Crystal & Space group & Functional & ωp,intra [eV] \\
\hline
BaIn4Sn4 & I4/mmm & r2SCAN+rVV10, from the optical spectrum & 3.20 \\